In experiments on KZnF3 (Pm-3m), the refractive index is 1.53 (at 589 nm). DFT (PBEsol) predicts that cubic perovskite potassium trifluorozincate (remark: of the electrons alone, at long wavelengths) has a RI of 1.56 and a birefringence of 0.000.
r2SCAN meta-GGA gives scandium hafnium nitride (Sc₅HfN₆) (C2/m, no. 12) a Wulff shape elongation of 1, a particle flatness (Wulff model) of 1, an average surface energy of the equilibrium crystal shape of 1.457 J/m^2, a ΔEf (5 nm particle) of -2.042 eV/atom and a sphericity of the Wulff shape of 0.81.
r2SCAN+U predicts that strontium calcium manganese oxide (Sr₃CaMnO₆) (R3̄c, no. 167) has a Sr c-axis RMS displacement at 298 K of 0.075 angstrom, a root mean square atomic displacement (Sr, ⊥ c, 298 K) of 0.073 angstrom, a Ca c-axis RMS displacement at 298 K of 0.060 angstrom, a root mean square atomic displacement (Ca, ⊥ c, 298 K) of 0.076 angstrom, a Mn c-axis RMS displacement at 298 K of 0.055 angstrom and a root mean square atomic displacement (Mn, ⊥ c, 298 K) of 0.059 angstrom.
r2SCAN shifted to the HSE06 gap with spin–orbit coupling gives lead lanthanum iodide (PbLa₂I₂) (P3̄m1, no. 164) an ordinary refractive index at 589 nm of 2.38 and a c-axis refractive index at 589 nm of 3.19.
r2SCAN meta-GGA gives Ga5P3Se3 (Pmm2) an index of refraction for a-polarized light of 2.864, a nb of 2.862 and a refractive index nc (E ∥ c) of 2.856.
DD-RSH-CAM predicts that S on O's site in Pb4O(BO3)(PO4) (P21/c) (site 4e at 0.21 0.72 0.16) has a (+4/+2) level relative to the valence band maximum of 1.39 eV, a (+4/+2) level's depth below the conduction band minimum of 3.42 eV, a (+2/0) level relative to the valence band maximum of 1.53 eV and a (+2/0) level's depth below the conduction band minimum of 3.28 eV.
r2SCAN meta-GGA gives strontium zirconium phosphide (SrZrP₂) (R3̄m, no. 166) (remark: metallic, and in good metals electrons carry most of the heat) a K/μ of 1.48, a compressional wave velocity of 5.97 km/s, a speed of sound (transverse waves) of 3.56 km/s, a Debye sound velocity vD of 3.94 km/s, a Debye temperature θD of 412 K and a κph,min of 0.90 W/m-K.
PBEsol+DMFT gives Mo₃VS₃Se₅ (P3m1, no. 156) a largest lasting magnetic moment of any d shell in the paramagnetic regime of 0.551 μB and an instantaneous d-shell moment (maximum over sites) of 1.837 μB.
r2SCAN+rVV10 shifted to the HSE06 gap predicts that C₉H₁₁CdCl₂NO₆ (P1̄, no. 2) has a refractive index at 29° from [001] at a wavelength of 589 nm of 1.57, a refractive index at 589 nm for light polarized at 21° to b of 1.81 and an index of refraction at 589 nm approximately perpendicular to the bc-plane of 1.88.
r2SCAN+rVV10 gives hafnium tin sulfide (HfSnS₃) (P2₁/m, no. 11) an electron m* (∥ b) of 0.36 m_0, an electron effective mass me* along the c direction of 1.5 m_0 and an electron effective mass perpendicular to the bc plane of 4.5 m_0.
SCAN0 predicts that a selenium-for-bromine substitution in NaCaClBr₂ (Cmcm, no. 63) (1 out of 12) (remark: doubtful) has a computed max. energy gap near EF of 3.406 eV.
r2SCAN meta-GGA predicts that RhPt6Cu (P4/mmm) has a ⟨q_Bader⟩(Rh) of 0.34 e, a ⟨q_Bader⟩(Pt) of -0.14 e and a ⟨q_Bader⟩(Cu) of 0.48 e.
r2SCAN+rVV10 predicts that amorphous La52Al48 oxynitride with 18% N (remark: a learned potential made the glass) has a ρ of 5.02 g/cm³.
r2SCAN meta-GGA predicts that nickel vanadium selenide (Ni₂VSe₄) (C2/m, no. 12) has a Ni-3d N(EF) per eV per Ni atom of 0.33, a V-3d N(EF) per eV per V atom of 0.33 and a Se-4p N(EF) per eV per Se atom of 0.34.
r2SCAN meta-GGA predicts that a neutral vacancy on the phosphorus sublattice in strontium nickel phosphide (SrNi₂P₂) (I4/mmm, no. 139) (phosphorus-rich environment) has a defect formation enthalpy ΔHf of 2.12 eV.
Boltzmann equation in the hybrid HSE06 predicts that MgPtTeO₆ (P4₂nm, no. 102) (temperature: 300) has an average κL at 300 K (HSE06, BTE) of 34.73 W/m-K, a lattice thermal conductivity along the least conductive direction at 300 K (BTE, HSE06) of 30.94 W/m-K, a HSE06 Boltzmann-transport lattice thermal conductivity anisotropy (highest/lowest direction) at 300 K of 1.37, an avg. phonon linewidth/frequency (300 K, BTE, HSE06) of 0.61 % and a relative weight of the Wigner coherence term in κ_lat at 300 K (BTE with the HSE06 hybrid functional) of 0.76 %.
r2SCAN meta-GGA gives intermetallic V₆IrPd (Pm3̄, no. 200) an interband imaginary permittivity ε″ at 3 eV of 18 and an interband imaginary permittivity ε″ at 5 eV of 9.3.
r2SCAN meta-GGA predicts that the (001) surface of La4Y4Sc (I4/mmm) (5.1 Å film) has a workfunction of 2.70 eV.
HISS+SOC predicts that Mo₃SnS₆Se₂ (P3m1, no. 156) (remark: doubtful) has a computed bandgap energy of 0.27 eV.
r2SCAN+rVV10 predicts that gold aluminum titanium sulfide (AuAl₂TiS₅) (Pm, no. 6) has a formation energy from the elements of -1.16 eV/atom.
r2SCAN+U gives nickel scandium fluoride (NiScF₅) (C2/c, no. 15) an energy above the convex hull of 44 meV atom⁻¹ and a mass density of 3.69 g/cm³.
r2SCAN+rVV10 predicts that Se₂S (P1, no. 1) has a shear modulus G of 8.0 GPa, a modulus of elasticity in tension of 20.4 GPa, a lateral contraction ratio ν of 0.27, a mass density of 3.69 g/cm³, a bulk modulus of 12.8 GPa and a Ranganathan–Ostoja-Starzewski anisotropy index of 3.2.
BEEF-vdW gives Ba4Au3Ge20 (Pm-3n) a formation energy from the elements of -0.30 eV/atom.
vdW-DF3-opt2 predicts that a boron-for-carbon substitution (site 1 of 2) in beta-niobium subcarbide (16.7% B doping) has a density of states within about 0.4 eV of the Fermi energy of 0.571 states/eV per atom.